Simulation summary

Within r2SCAN+rVV10, NaSbBr4 [C2/c, #15] is found to have a layer thickness z_max − z_min from atomic coordinates of 6.12 Å, a repeat distance per layer in the bulk of 7.85 Å and a shortest interlayer contact of 3.86 Å. Within DFT-PBEsol, ordered PbSnS0.5Te1.5 [C2/m, #12] is found to have a cell volume per atom of 30 Å³/atom. The (100) surface of GaAlSb2 [Pmn21] (17.3 Å film) was studied in rev-vdW-DF2, where its surface ionisation energy equals 4.8 eV. Within r2SCAN + spin-orbit coupling, CuSnSbSe3 [P21/m, #11] (remark: The undoped crystal's own electrons and holes change the coefficient by 10 μV/K or more up to 10¹⁹ per cm³ at 600 K and up to 10²⁰ at 900 K, and the second set's often at heavier doping and lower temperature too. Those values, of which some even have their sign reversed, hang on the gap, and on giving electrons and holes the same relaxation time. r2SCAN usually makes a gap too narrow. HSE06 gives these bands a gap of 0.66 eV) is found to have a σ/τ (no doping, third principal direction, T = 300 K) of 0.00051 ×10¹⁸ per Ω m s, a σ/τ (no doping, third principal direction, T = 600 K) of 0.086 ×10¹⁸ per Ω m s and a σ/τ (no doping, third principal direction, T = 900 K) of 0.61 ×10¹⁸ per Ω m s. MoN(10-10) deposited on TiSi2(010) [Cmcm] was studied in r2SCAN+rVV10, where its ideal work of separation (W_sep) equals 3.43 J/m², its shortest interfacial contact distance equals 2.10 Å and its Φ(MoN) − Φ(TiSi2) equals 1.02 eV. CaLaSn2 [Amm2, #38] was studied in PBEsol + spin-orbit coupling, where its dimensionless electron–phonon coupling (EPC) strength λ equals 0.37, its relative contribution of the three lowest phonon branches to λ equals 32 %, its critical temperature for superconductivity equals 0.12 K, its anisotropic T_c equals 0.15 K, its McMillan superconducting critical temperature equals 0.14 K and its critical temperature T_c estimated with the Allen–Dynes equation equals 0.14 K. Within DFT-PBEsol, CrCu2ZnN [P4/mmm, #123] (-3% (001) biaxial strain) is found to have an out-of-plane strain normal to (001) of 1.742 %. Within a dielectric-dependent hybrid + spin-orbit coupling, a PbTiO3/BaxSr1−xTiO3 (x = 0.5) heterostructure (substrate: SrTiO3(001)) is found to have a ΔE_v (PbTiO3 relative to Ba0.5Sr0.5TiO3) of 0.875 eV, a calculated band gap E_g of PbTiO3 of 2.410 eV and a calculated band gap E_g of Ba0.5Sr0.5TiO3 of 3.300 eV. Within DFT-HSE06, gold in an interstitial position (Au(i)) in amorphous Si0.4N0.4O0.2 (avg. over sites) (remark: this method failed its lab check in oxides; a learned potential made the glass) is found to have a (+/0) level relative to the valence band maximum of 2.47 eV, a (+/0) level's depth below the conduction band minimum of 2.21 eV, a (0/−) level relative to the valence band maximum of 2.23 eV, a (0/−) level's depth below the conduction band minimum of 2.45 eV, a (+/−) level relative to the valence band maximum of 2.35 eV and a (+/−) level's depth below the conduction band minimum of 2.33 eV. Within DFT-r2SCAN, YRhIrGe2 [I-4m2, #119] is found to have a calculated energy gap including spin-orbit interaction of 0.00 eV. HfV3O9 [Cc] was studied in r2SCAN+U, where its electron m* at 6° relative to the c axis equals 1.2 m_e, its m_n* at 6° to the bc-plane normal equals 1.4 m_e and its m_e* along b equals 1.6 m_e. Within DFT-r2SCAN, Zr6Cu16Al7 [Fm-3m, #225] is found to have a volume-specific absorption cross-section σ_abs/V of a small sphere in H₂O (400–700 nm) of 18 μm²/μm³ and a volume-specific absorption cross-section σ_abs/V of a small sphere in H₂O (700–1350 nm) of 4.8 μm²/μm³. A chlorine-on-oxygen substitution (Cl(O)) in PdSO4 [C2/c, #15] (8f site, fractional coordinates 0.01, 0.22, 0.09) was studied in r2SCAN with HSE06 band edges, where its (+/0) level relative to the valence band maximum equals 1.59 eV, its (+/0) level's depth below the conduction band minimum equals 1.56 eV, its (0/−) level relative to the valence band maximum equals 2.09 eV and its (0/−) level's depth below the conduction band minimum equals 1.06 eV. Within PBEsol+D3(BJ), CsKCaH4 [I4mm, #107] (remark: without LO-TO splitting) is found to have an ω_max(Γ) of 1239 cm^-1. ZnInGaZrN4 [Pm, #6] was studied in DFT-r2SCAN, where its theoretical density equals 6.070 g/cc, its mean nearest-neighbor separation equals 2.004 Å, its unit cell dimension a equals 4.755 Å, its unit cell dimension b equals 3.404 Å, its unit cell dimension c equals 6.713 Å and its ∠(a, c) of the conventional cell equals 90.04 degrees. the (0001) Sr3Ag2Al7 surface [R-3m, #166] (outermost layer Sr, subsurface 3 Al) was studied in DFT-r2SCAN, where its work function equals 1.7 eV.